MnTaO4 (C2/m), at 300 K; r2SCAN+U; median free path (heat carriers) 47 nm; median speed (heat carriers) 2.9 km/s; median lifetime (heat carriers) 11 ps
PdSn3/GaN(0001) interface; DFT-r2SCAN; interface energy 1.33 J/m²
TlHoGeBr6 (P312, no. 149); r2SCAN+rVV10; volume 34 Å³ per atom
MnRhCu2 (P4/mmm, no. 123); DFT-r2SCAN; wavelength (dip in reflectance) 520 nm; reflectance (dip in reflectance) 60 %
C20H15Br2NO (P-1, no. 2); r2SCAN+rVV10 shifted to the HSE06 gap; onset of direct absorption at 1 per μm 3.23 eV; calculated onset above band gap 0.07 eV; onset of direct absorption at 10 per μm 3.25 eV; direct absorption at 589 nm 0.00 per μm; efficiency of an ideal solar cell 0.5 μm thick by direct absorption 2.2 %
CaCrGe3 (P63/mmc); DFT-r2SCAN; shear modulus 49.1 GPa; Young's modulus 120 GPa; Poisson ratio 0.22; density 5.46 g/cm³; hydrostatic bulk modulus 68.9 GPa; universal anisotropy index 0.18
Sc2SnTe5 (P-1); r2SCAN+rVV10; formation energy -0.9 eV per atom
BaSr2ZrSn2O9 (P3m1, no. 156); GW (G₀W₀@r2SCAN); calculated smallest direct gap 5.426 eV
I4/mcm Fe2B(001) on Pm-3m MgAu(100); r2SCAN+rVV10; work of separation 2.69 J/m²; shortest distance across 2.05 Å; contact potential 0.665 eV
KCuGa2Cl8 (P-3, no. 147); r2SCAN+rVV10; electrons per atom (filled shells, Ga 4p) 1.3; electrons per atom (filled shells, Cl 3p) 5.4; band centre from the valence band top (filled shells, Cl 3p) -4.01 eV
ZrSnTe3 (Fddd, no. 70), temperature: 600, bands: hse06, carriers: holes, doping: 19; r2SCAN's bands fitted to HSE06's (with spin-orbit coupling); band gap of the bands used, in HSE06 with spin-orbit coupling 0.93 eV
SrMn2Ge (Pmmn, no. 59); DFT-r2SCAN; formation energy -0.1 eV per atom
Ba8Zr3Sb4O24 (I4/mmm, no. 139), evaluated at temperature T = 300 K; DFT-r2SCAN; frequency below which heat is carried (50%) 52 cm-1; frequency below which heat is carried (90%) 190 cm-1
CsPd2Bi2 (C2/m, no. 12), neutral vacancy on the bismuth sublattice (V_Bi), Bi-rich; r2SCAN+rVV10; unrelaxed formation energy 2.17 eV; change of net moment 0.0 μB
Al (Fm-3m); r2SCAN+D4; calculated band gap 0.0 eV [measured: band gap 0 eV (a metal, no gap)]
orthorhombic arsenic(V) oxide, n-type carriers; HSE06 with spin–orbit coupling; highest power factor over relaxation time (600 K) 7.2 ×10¹⁰ W/(m K² s); highest power factor over relaxation time (900 K) 13 ×10¹⁰ W/(m K² s)
silver orthophosphate (R3c, no. 161); DFT-r2SCAN; strongest Raman line 883 cm-1; strongest Raman line percent of area 33; strongest Raman line efficiency 140 ×10⁻⁹ per cm per sr; total Raman efficiency 420 ×10⁻⁹ per cm per sr; mean electronic permittivity 4.18
La2Ag3Sn2 (C2/m, no. 12); DFT-r2SCAN; field gradient Vzz (La) 2.45 ×10²¹ V/m²; field gradient's asymmetry (La) 0.29; quadrupole coupling size (La) 12.2 MHz; highest NQR line (La) 2.60 MHz; field gradient Vzz (Sn) -16.0 ×10²¹ V/m²; field gradient's asymmetry (Sn) 0.72
Cs2Si2Te2Se3 (P213, no. 198), (201) surface plane; r2SCAN+rVV10 (remark: perhaps lowered by a distortion); surface energy 0.2 J/m²
La2CuInSe5 (Pnma, no. 62); DFT-r2SCAN; formation energy -1.6 eV per atom
melt-quenched amorphous La–O–B–Si–Mg (8.1 at.% La, 57.3 at.% O, 15 at.% B, 3.1 at.% Si and 16.5 at.% Mg); r2SCAN+rVV10 (remark: a learned potential made the glass); Cahill-Pohl minimum thermal conductivity at 300 K 1.1 W/(m K); Cahill-Pohl minimum thermal conductivity at high temperature 1.3 W/(m K); longitudinal speed of sound 5.85 km/s; transverse speed of sound 3.03 km/s
Sm5Ir2O12 (C2/m); DFT-r2SCAN (remark: 4f levels left out); calculated band gap 0.3 eV
BaSr2CuF8 (P-1, no. 2), evaluated at temperature T = 300 K; DFT-r2SCAN; lattice thermal conductivity 1.4 W/(m K); isotopically pure lattice thermal conductivity 1.4 W/(m K); lattice thermal conductivity in 100 nm grains 1.2 W/(m K); lattice thermal diffusivity 0.61 mm²/s; isochoric heat capacity 2.28 MJ/(m³ K); heat capacity weighted anharmonic linewidth percent of frequency 5.8
BaPtZn2Ge (I4mm, no. 107); DFT-r2SCAN; quadrupole coupling size (Zn) 4.79 MHz; highest NQR line (Zn) 1.28 MHz; field gradient Vzz (Ge) 3.95 ×10²¹ V/m²; field gradient's asymmetry (Ge) 0.00; quadrupole coupling size (Ge) 18.7 MHz; highest NQR line (Ge) 3.12 MHz